First-principles data

According to HSE06, PrCuAl3 (space group I4mm) has a cell volume (Z = 2) of 191.3 Å³.
At the r2SCAN+rVV10 level, La(OH)3·5H2O (space group Cm) shows a volume of the unit cell of 418.9 Å³ and a number of atoms in the cell of 44.
According to PET-OMat-S (machine-learned potential), V7Mo2 (space group C2/m) has a volume of the unit cell (18 atoms) of 250.9 Å³.
According to r2SCAN, rhombohedral InGa2B2Sb5 (space group R3m) has a volume of the conventional unit cell (hexagonal axes) of 769.8 Å³ and a number of atoms in the cell of 30.